First-principles data

Task: estimate the r2SCAN result for AlMg2N4Ta in Pmn21, no. 31.
Answer: mean Bader atomic volume of magnesium 5.2 Å³, mean Bader atomic volume of aluminum 3.9 Å³, mean Bader atomic volume of tantalum 11.6 Å³ and mean Bader atomic volume of nitrogen 18.2 Å³